r2SCAN+rVV10 gives ScMoV4 in F-43m, cubic a calculated bandgap of 0.00 eV.